First-principles data

tetragonal Co₂Ni [I4₁/amd, #141]
functional: GGA-PBEsol
volume of the conventional unit cell (24 atoms): 249.3 Å³

orthorhombic BaMgGa₃ [F222, #22]
functional: PET-OMAD-S (machine-learned potential)
volume of the conventional unit cell (Z = 4): 461.2 Å³